- Mg2Ru2SnGe [P4mm]: r²SCAN absorption of a small sphere in water (400 to 700 nm) 17 μm²/μm³, absorption of a small sphere in water (700 to 1350 nm) 3.9 μm²/μm³
- Y₂IrInC [P4/mmm, no. 123]: r²SCAN absorption of a small sphere in water (400 to 700 nm) 18 μm²/μm³, absorption of a small sphere in water (700 to 1350 nm) 8.5 μm²/μm³
- TaAgAu [P4/nmm, no. 129]: r²SCAN absorption of a small sphere in water (400 to 700 nm) 16 μm²/μm³, absorption of a small sphere in water (700 to 1350 nm) 4.0 μm²/μm³
- SrMgZn3 [P42/mmc]: r²SCAN absorption of a small sphere in water (400 to 700 nm) 24 μm²/μm³, absorption of a small sphere in water (700 to 1350 nm) 3.5 μm²/μm³
- La₂Pd₄AuGe₃ [P4̄m2, no. 115]: r²SCAN absorption of a small sphere in water (400 to 700 nm) 23 μm²/μm³, absorption of a small sphere in water (700 to 1350 nm) 6.7 μm²/μm³
- Mg₃V₂Al₁₈ [Fd3̄m, no. 227]: r²SCAN absorption of a small sphere in water (400 to 700 nm) 7.3 μm²/μm³, absorption of a small sphere in water (700 to 1350 nm) 2.4 μm²/μm³
- La₄Ni₂Hg₃ [P2/m, no. 10]: r²SCAN absorption of a small sphere in water (400 to 700 nm) 21 μm²/μm³, absorption of a small sphere in water (700 to 1350 nm) 5.6 μm²/μm³
- Yb2Au [Pnma]: r²SCAN absorption of a small sphere in water (400 to 700 nm) 24 μm²/μm³, absorption of a small sphere in water (700 to 1350 nm) 6.4 μm²/μm³
- LaGa₂Ge [P4/mmm, no. 123]: r²SCAN absorption of a small sphere in water (400 to 700 nm) 13 μm²/μm³, absorption of a small sphere in water (700 to 1350 nm) 3.2 μm²/μm³
- BaTl₃ [Cmcm, no. 63]: r²SCAN absorption of a small sphere in water (400 to 700 nm) 17 μm²/μm³, absorption of a small sphere in water (700 to 1350 nm) 3.6 μm²/μm³
- Y3Ru2 [I4/mmm]: r2SCAN+rVV10 absorption of a small sphere in water (400 to 700 nm) 18 μm²/μm³, absorption of a small sphere in water (700 to 1350 nm) 6.0 μm²/μm³
- La3CuO [Pnma]: r²SCAN absorption of a small sphere in water (400 to 700 nm) 31 μm²/μm³, absorption of a small sphere in water (700 to 1350 nm) 4.5 μm²/μm³
- Sc₂ZrCu₃Al₃ [Amm2, no. 38]: r²SCAN absorption of a small sphere in water (400 to 700 nm) 16 μm²/μm³, absorption of a small sphere in water (700 to 1350 nm) 5.0 μm²/μm³
- NiRh₃ [I4/mmm, no. 139]: r²SCAN absorption of a small sphere in water (400 to 700 nm) 7.3 μm²/μm³, absorption of a small sphere in water (700 to 1350 nm) 1.7 μm²/μm³
- MgAg2Zn [P4/mmm]: r²SCAN absorption of a small sphere in water (400 to 700 nm) 17 μm²/μm³, absorption of a small sphere in water (700 to 1350 nm) 2.4 μm²/μm³
- SrLaMgZn [F-43m]: r²SCAN absorption of a small sphere in water (400 to 700 nm) 30 μm²/μm³, absorption of a small sphere in water (700 to 1350 nm) 6.7 μm²/μm³